Computed values

compound, symmetry, case, theory, remark, result
AuAlS2, P2/c, -, r2SCAN meta-GGA, -, electron mass 18° off the ab-plane normal 0.16 mₑ; electron m* (∥ b) 0.41 mₑ; electron effective mass at 18° from the a axis 0.78 mₑ
Au3ScO6, P-1, "substitutional F impurity at the O site (F_{O}), Wyck. 2i, x/a = 0.24, y/b = 0.69, z/c = 0.15", r2SCAN with HSE06 band edges, further charges may be stable, N_unpaired (q = +1) 0.00; N_unpaired (q = 0) 1
BaNi2F8, C2, -, r2SCAN+U, -, μ_0M_s 0.15 T
Sr3TeS2, P-3m1, at T = 300 K, r2SCAN+rVV10, -, wavenumber below which modes carry 50% of the heat in a polycrystal with 100 nm grains 71 cm-1; wavenumber below which modes carry 90% of the heat in a polycrystal with 100 nm grains 128 cm-1